crystal & symmetry & theory & result \\
\hline
Ca$_{3}$Ga$_{2}$P$_{4}$ & C2/c, no. 15 & r²SCAN & average frequency weighted by the Ca partial VDOS 164 cm⁻¹; average frequency weighted by the Ga partial VDOS 168 cm⁻¹; average frequency weighted by the P partial VDOS 253 cm⁻¹ \\
CaGeSiO5 & C2/c & r²SCAN & average frequency weighted by the Ca partial VDOS 225 cm⁻¹; average frequency weighted by the Ge partial VDOS 281 cm⁻¹; average frequency weighted by the Si partial VDOS 591 cm⁻¹; average frequency weighted by the O partial VDOS 509 cm⁻¹ \\
Ba3Si4 & P42/mnm & r²SCAN & average frequency weighted by the Ba partial VDOS 79 cm⁻¹; average frequency weighted by the Si partial VDOS 236 cm⁻¹ \\
In8As7P & F-43m & r2SCAN+rVV10 & average frequency weighted by the In partial VDOS 121 cm⁻¹; average frequency weighted by the As partial VDOS 174 cm⁻¹; average frequency weighted by the P partial VDOS 278 cm⁻¹ \\
NaBC6H3F5 & P21 & r2SCAN+rVV10 & average frequency weighted by the Na partial VDOS 163 cm⁻¹; average frequency weighted by the B partial VDOS 670 cm⁻¹; average frequency weighted by the C partial VDOS 906 cm⁻¹; average frequency weighted by the H partial VDOS 1361 cm⁻¹; average frequency weighted by the F partial VDOS 361 cm⁻¹ \\
CuGa$_{2}$AsSe$_{2}$ & I-4m2, no. 119 & r²SCAN & average frequency weighted by the Cu partial VDOS 121 cm⁻¹; average frequency weighted by the Ga partial VDOS 173 cm⁻¹; average frequency weighted by the As partial VDOS 190 cm⁻¹; average frequency weighted by the Se partial VDOS 161 cm⁻¹ \\
La$_{3}$Pt$_{4}$Zn$_{4}$ & Immm, no. 71 & r²SCAN & average frequency weighted by the La partial VDOS 96 cm⁻¹; average frequency weighted by the Pt partial VDOS 81 cm⁻¹; average frequency weighted by the Zn partial VDOS 139 cm⁻¹ \\
C$_{14}$H$_{16}$N$_{14}$Zn & C2/m, no. 12 & r2SCAN+rVV10 & average frequency weighted by the Zn partial VDOS 154 cm⁻¹; average frequency weighted by the C partial VDOS 862 cm⁻¹; average frequency weighted by the N partial VDOS 711 cm⁻¹; average frequency weighted by the H partial VDOS 1674 cm⁻¹ \\